At the PET-OMat-S (machine-learned potential) level, AlMnMo (I4mm) shows a unit cell volume of 81.39 Å³ and a number of formula units Z of 2. According to MACE-MPA-0 (machine-learned potential), CdNa2Se2O6 (R-3m) has a volume of the conventional unit cell (hexagonal axes, 33 atoms) of 511.7 Å³. At the r2SCAN+rVV10 level, AlIn2Cs2 (Immm) shows a cell volume of 743.8 Å³ and a number of atoms in the cell of 20. At the r2SCAN level, CuCa2H6 (Fm-3m) shows a cell volume V of 346.0 Å³ and a number of formula units Z of 4. At the r2SCAN+SOC level, InAgSr (Imm2) shows a conventional cell volume (Z = 4) of 329.9 Å³ and a volume per atom of 27.50 Å³. According to SevenNet-l3i5+D3(BJ) (machine-learned potential), BaS2 (Cmmm) (remark: doubtful: it relaxed to a cell whose proportions differ from the given one's by over 8%) has a volume of the unit cell (6 atoms) of 159.6 Å³. According to r2SCAN, Ti8VSn2 (Immm) has a unit cell volume of 391.6 Å³, a number of atoms in the cell of 22 and a volume per atom of 17.80 Å³. According to r2SCAN+rVV10, Si2C2H (P-3m1) has a conventional cell volume (Z = 2) of 102.2 Å³. According to r2SCAN+rVV10, Ir8MoCr (P4/m) has a cell volume V of 140.5 Å³ and a number of formula units Z of 1. According to r2SCAN, Li2KF3 (Immm) has a unit cell volume (Z = 2) of 136.4 Å³. According to GFN1-xTB (tight binding), zinc-blende AlP (F-43m) has a cell volume V of 172.0 Å³ and a number of formula units Z of 4. At the PBE+U level, tapiolite Ta2FeO6 shows a unit cell volume of 215.8 Å³ and a number of atoms in the cell of 18. At the r2SCAN level, TiZrO4 (Pnc2) shows a unit cell volume of 136.2 Å³, a number of atoms in the cell of 12 and a volume per atom of 11.35 Å³. According to r2SCAN+rVV10, Li2C2O4·10H2O (C2/m) has a volume of the unit cell of 624.0 Å³ and a number of formula units Z of 2. At the r2SCAN+D4 level, Sb4As2Te3 (P-3m1) shows a conventional cell volume of 266.3 Å³ and a number of atoms in the cell of 9. At the r2SCAN+rVV10 level, AcKTe2 (Fm-3m) shows a conventional cell volume of 541.9 Å³ and a number of formula units Z of 4. At the r2SCAN level, IrSi2 (Fm-3m) shows a cell volume V (Z = 4) of 182.9 Å³. According to BLYP, GaVCo2 (Fm-3m) has a volume of the conventional unit cell (16 atoms) of 199.2 Å³. According to PET-MAD-S 1.6 (machine-learned potential), Mo2TiHfSi4 (Pm) (remark: doubtful: it relaxed to a cell whose proportions differ from the given one's by over 8%) has a volume of the unit cell of 118.7 Å³ and a number of formula units Z of 1. At the r2SCAN level, Zn3NaRbO4 (Cm) shows a cell volume of 246.4 Å³ and a number of atoms in the cell of 18. According to r2SCAN, TaZr3N2 (Cmcm) has a unit cell volume (Z = 4) of 368.4 Å³. At the r2SCAN+rVV10 level, Zr2VCo2Cu (P21/m) shows a volume of the unit cell (12 atoms) of 172.7 Å³. According to r2SCAN+rVV10, BiAg5Pd6 (Cmmm) has a cell volume (Z = 2) of 392.3 Å³. At the PBE level, NaSb (P21/c) shows a unit cell volume (Z = 8) of 485.9 Å³. At the r2SCAN level, rhombohedral Fe17Y2 (R-3m) shows a volume of the conventional unit cell (hexagonal axes) of 783.8 Å³ and a number of formula units Z of 3. According to r2SCAN, VFe8 (I4/mmm) (remark: doubtful) has a cell volume V of 211.9 Å³, a number of formula units Z of 2 and a volume per atom of 11.77 Å³. According to r2SCANh, columbite Nb2CoO6 has a conventional cell volume of 405.4 Å³ and a number of atoms in the cell of 36. According to r2SCAN+U, UPmBa2O6 (Fm-3m) has a unit-cell volume of 702.8 Å³ and a number of formula units Z of 4. At the HSE06 level, LiRh2Sn (Fm-3m) shows a unit cell volume (Z = 4) of 228.9 Å³ and a volume per atom of 14.31 Å³. At the r2SCAN level, BeZnSi2N4 (Pc) shows a unit cell volume of 149.0 Å³ and a number of formula units Z of 2. At the PBEsol level, Ru2O3 (C2/m) shows a conventional cell volume of 211.1 Å³ and a number of formula units Z of 4. At the r2SCAN+U level, FeTiO3F (Cc) shows a unit-cell volume (Z = 4) of 259.9 Å³.